Within r2SCAN, EuNi₂GeSi (I4mm) is found to have a magnetic moment of 0.00 μB per formula unit.
sodium tetrafluoroantimonate (NaSbF₄) (Cmm2) was studied in r2SCAN, where its net magnetic moment per formula unit equals 0.00 μB.